First-principles data

* TiO$_2$ (titanium dioxide) [Pnma]: LAK (remark: doubtful: it includes the strain energy of another functional's geometry) formation energy -3.34 eV per atom; vs experiment: TiO2 (phase not stated): formation enthalpy = -944.7 kJ/mol, or -3.264 eV/atom (298 K)
* NaPF$_6$ (sodium hexafluorophosphate) [Fm$\bar{3}$m]: PBE formation energy -2.72 eV per atom
* InGaAlP3 [Cm]: revPBE (remark: doubtful: it includes the strain energy of another functional's geometry) formation energy -0.42 eV per atom
* SrC$_2$O$_2$N$_2$ (strontium cyanate) [C2]: r2SCAN+rVV10 formation energy -1.33 eV per atom